Q: What does r2SCAN give for Fe2 Sc1 (space group I4/mmm)?
A: The unit-cell volume (6 atoms) is 93.54 Å³ and the volume per atom is 15.59 Å³.

Task: estimate the PET-OMat-S (machine-learned potential) result for Al1 Ga2 In1 Sb4 (space group Amm2).
Answer: unit cell volume 506.8 Å³, number of formula units Z 2 and volume per atom 31.68 Å³

Q: What does PBEsol give for Ag2 Mg1 Si1 Te4 (space group C2)?
A: The conventional cell volume is 484.0 Å³, the number of formula units Z is 2 and the volume per atom is 30.25 Å³.

Task: estimate the r2SCAN+rVV10 result for Au2 Ce1 Cs2 Se4 (space group C2/m).
Answer: unit cell volume (Z = 2) 534.1 Å³ and volume per atom 29.67 Å³

Task: estimate the r2SCAN result for Br1 Cu1 Hg1 S1 (space group Pbam).
Answer: unit cell volume (32 atoms) 759.7 Å³

Task: estimate the HSE06 result for LiNbN2 (space group Pnma).
Answer: volume of the unit cell (16 atoms) 187.5 Å³

Q: What does r2SCAN give for In1 N1 Sn2 (space group R3m)?
A: The cell volume V (hexagonal axes, 12 atoms) is 253.4 Å³.

Task: estimate the r2SCAN result for Cs2 Nb1 O6 Sb1 (space group Fm-3m).
Answer: unit cell volume (40 atoms) 558.4 Å³